formula; symmetry; case; functional; work function φ [eV]
Na2PdH2; I4/mmm; (001) surface; r2SCAN+rVV10; 1.7
C15 ZrMo2; Fd-3m; (100) surface plane, terminated by Zr over 2 Mo; DFT-r2SCAN; 3.4
Sc3Ge7; Cmmm; (010) surface plane, terminated by Sc over Ge; DFT-r2SCAN; 2.8
Mo2RuCu; P4mm; (110) surface plane, 6.7 Å film; SOGGA; 5.0
triiron nitride (Fe3N); C222_1; (001) surface plane, terminated by N over 3 Fe; DFT-r2SCAN; 5.5
Ca3CuIn3Si2; P-62m; (10-10) surface plane, 12.5 Å film; DFT-PBEsol; 3.1
Rh3In4; R-3m; (0001) surface plane, 21.7 Å film; DFT-r2SCAN; 4.4
TiIrGe; Pnma; (001) surface plane, 7.3 Å film; mBEEF; 4.3
Co5Ni; P-62m; (10-11) surface, ending in Co over Co and Ni; DFT-r2SCAN; 4.3
TlSn3Te4; Cmmm; (100) surface; r2SCAN+rVV10; 4.5
cubic Sc3In; -; (110) surface plane; DFT-r2SCAN; 3.7
Y2Pt; Pnma; (001) surface plane; DFT-r2SCAN; 2.8
alpha-strontium disilicide; -; (210) surface plane, terminated by Si over Si and Si; DFT-r2SCAN; 3.6
KNb3C2S2; P6_3/mmc; (0001) surface plane; DFT-r2SCAN; 2.5
B2 DyMg; -; (110) surface plane; DFT-r2SCAN; 3.7
413 MAX phase AlTi4N3; -; (10-12) surface plane; DFT-PBEsol; 3.4
MgNbCo2; -; thin (110)-oriented layer, about 9 Å thick, with Ir for the outermost Co; DFT-HSE06; 4.3
Y4ScRh5; P4/mmm; (100) surface plane, terminated by 4 Rh (out of 5 Rh) over Y4Sc; DFT-r2SCAN; 3.9
CuS2Br6; P-1; (010) surface; r2SCAN+rVV10; 5.5
Zr4CO; P2/m; (001) surface plane, terminated by a half-occupied layer of O over Zr; DFT-r2SCAN; 3.6
HfCu4Si2; P4_2/mnm; (001) surface plane; DFT-r2SCAN; 4.7
rock-salt ScP; Fm-3m; (100) surface, ending in ScP over ScP; DFT-r2SCAN; 4.4
La3AlGe; Pmc2_1; (120) surface plane; DFT-r2SCAN; 3.2
Hf3CoGe2; Pnma; (100) surface plane, 5.3 Å film; optB88-vdW; 4.0